Formula; Method; Remark; Result
1T-PtTe₂(0001) deposited on hexagonal Mg₃BN₃(101̄0); r2SCAN+rVV10; this method failed a lab check: work of separation; work of separation 0.599 J m⁻²
R-3m TlBiS2(10-14) on R3m GeTe(11-20); r2SCAN+rVV10; -; "work of separation 0.496 J m⁻²; shortest distance across the interface 2.33 Å; potential step due to the interface dipole -0.569 eV"
cubic TbHg(100) deposited on rhombohedral LiNbO₃(112̄0); r2SCAN+rVV10; this method failed a lab check: work of separation; work of separation 2.79 J m⁻²
tetragonal ZnSnP₂(100) deposited on orthorhombic Bi₂TeO₆(010); r2SCAN+rVV10; -; "work of separation 1.63 J m⁻²; shortest distance across the interface 1.55 Å; potential step due to the interface dipole -0.26 eV"
W(110)/polar orthorhombic hafnia-type HfO₂(100) interface; r2SCAN+rVV10; this method failed a lab check: a work of adhesion's change between two substrates; "work of separation 2.09 J m⁻²; work of adhesion (limited to the metal's work of cohesion) 2.09 J m⁻²; contact angle (CA) 118 °"
cubic InSb(110) deposited on perovskite LaRhO₃(001); r2SCAN+rVV10; -; "work of separation 1.20 J m⁻²; shortest distance across the interface 2.03 Å; potential step due to the interface dipole -0.27 eV"
Ta(110) on W2C(111) (ζ-Fe2N structure); r2SCAN+rVV10; this method failed its lab check; "work of separation 4.50 J m⁻²; work of adhesion (limited to the metal's work of cohesion) 4.50 J m⁻²; contact angle (CA) 55 °"
tetragonal InGaSb₂(112) [zincblende (110)] deposited on chalcopyrite AgInTe₂(110), lattice match 2; r2SCAN+rVV10; -; "work of separation 0.94 J m⁻²; minimum film–substrate interatomic distance 2.68 Å; interface dipole barrier -0.17 eV"